First-principles data

C₁₂H₁₃ClO (Cc)
functional: r2SCAN+rVV10
volume of the conventional unit cell (Z = 4): 1066 Å³

Sc3InO (P63/mmc)
functional: r2SCAN
volume of the conventional unit cell (Z = 2): 179.9 Å³